Zr3CBi (Cmcm)
functional: r2SCAN with the coupling to phonons
Sommerfeld constant γ from r2SCAN: 7.30 mJ/(mol K²)

tetragonal zirconium zinc oxide (Zr4Zn2O) (P4/mmm, tetragonal)
functional: r2SCAN with the coupling to phonons
Sommerfeld constant γ from r2SCAN: 11.87 mJ/(mol K²)

orthorhombic holmium platinum germanide (HoPtGe) (Pnma, orthorhombic)
functional: r2SCAN with the coupling to phonons
Sommerfeld constant γ from r2SCAN: 4.11 mJ/(mol K²)

orthorhombic zirconium copper silicide (Zr2CuSi4) (Cmcm, orthorhombic)
functional: r2SCAN with the coupling to phonons
Sommerfeld constant γ from r2SCAN: 5.37 mJ/(mol K²)